{"compound": "Rh2Ni6Cr", "space_group": "C2/m", "method": "r²SCAN", "net magnetization [μB per atom]": 0.25}
{"compound": "SmLiP4O12", "space_group": "C2/c", "method": "r²SCAN", "Li rms displacement from equilibrium along a, ⟨u_a²⟩^(1/2), at 298 K [Å]": 0.120, "Li rms displacement from equilibrium along b, ⟨u_b²⟩^(1/2), at 298 K [Å]": 0.101, "rms vibrational amplitude of lithium in the c direction at 298 K [Å]": 0.117, "Sm rms displacement from equilibrium along a, ⟨u_a²⟩^(1/2), at 298 K [Å]": 0.075, "Sm rms displacement from equilibrium along b, ⟨u_b²⟩^(1/2), at 298 K [Å]": 0.073, "rms vibrational amplitude of samarium in the c direction at 298 K [Å]": 0.074}
{"compound": "Al3LiK2F12", "space_group": "R-3m", "method": "r²SCAN", "ΔE_hull [meV atom⁻¹]": 22, "cohesive energy (E_coh) [eV/atom]": 5.01, "crystallographic density Dx [g/cc]": 2.80}
{"compound": "PbCs2Cl6(10-10)", "space_group": "P-3m1", "system": "slab thickness = 12.6 Å", "method": "LDA", "VBM depth below vacuum [eV]": 6.38}
{"compound": "C10H14O", "space_group": "Cmc21", "method": "r2SCAN+rVV10", "energy separation ΔE to the next valence band [eV]": 0.03}
{"compound": "RuSrO3", "space_group": "P21/m", "system": "absolute temperature 600 K", "method": "r²SCAN", "median vg of heat-carrying phonons along the direction of lowest κ [km/s]": 2.0, "median heat-carrier lifetime in the least thermally conductive direction [ps]": 6.0}
{"compound": "LaPd4Ga6", "space_group": "P-6m2", "method": "r²SCAN", "remark": "metallic, and in good metals electrons carry most of the heat", "B/G": 3.40, "P-wave velocity VP [km/s]": 4.38, "speed of sound (transverse waves) [km/s]": 2.02, "Debye velocity [km/s]": 2.27, "Debye temperature TD [K]": 262, "κ_min [W m⁻¹ K⁻¹]": 0.70}
{"compound": "Mg3ZnSe4", "space_group": "P-43m", "system": "interstitial Se, in the growth that favours it most", "method": "r2SCAN+rVV10 with HSE06 band edges", "energy of formation for net charge +4 with the electron chemical potential at the VBM [eV]": 1.67, "energy of formation for net charge +3 with the electron chemical potential at the VBM [eV]": 1.13, "energy of formation for net charge +2 with the electron chemical potential at the VBM [eV]": 0.98, "energy of formation for net charge +1 with the electron chemical potential at the VBM [eV]": 1.05, "energy of formation for net charge 0 with the electron chemical potential at the VBM [eV]": 1.51, "energy of formation for net charge -1 with the electron chemical potential at the VBM [eV]": 4.49}
{"compound": "cubic InAs(110)/monoclinic HfSe3(001)", "method": "r2SCAN+rVV10 with HSE06 band edges", "barrier height for holes going from the film to the substrate [eV]": 0.660, "barrier height for electrons going from the substrate to the film [eV]": 0.125}
{"compound": "Cs3AsTe4", "space_group": "Pnma", "method": "r2SCAN+rVV10", "enthalpy of formation [eV/atom]": -0.82}
{"compound": "La4Si2O7Se3", "space_group": "I41/amd", "system": "substitutional N impurity at the Se site (NSe), site multiplicity 4, Wyckoff letter b, coordinates 0, 0.25, 0.38", "method": "r2SCAN with HSE06 band edges", "remark": "further charges may be stable", "ZPL (e⁻ capture at q = 0) [eV]": 2.66, "lattice relaxation energy for electron capture by the 0 charge state [eV]": 0.69, "mean phonon energy ħω for electron capture at q = 0 [meV]": 48, "lower bound on the Huang–Rhys factor S for electron capture in charge state 0": 14.3, "classical CC-diagram barrier to nonradiative electron trapping by a defect of charge 0 [eV]": 1.41, "free-to-bound emission peak (radiative electron capture, initial q = 0) [eV]": 1.97}
{"compound": "Na3Mg2WO6", "space_group": "C2/m", "method": "r2SCAN+U", "m*_DOS (electrons) [mₑ]": 8.6, "effective density of states in the conduction band at 300 K [per cm³]": 6.3e+20, "splitting between the lowest CB and the next like-spin CB [eV]": 0.05, "effective mass of a hole (m*h) [mₑ]": 19, "DOS effective mass m*_DOS (holes) [mₑ]": 20, "effective valence band density of states (300 K) [per cm³]": 2.2e+21}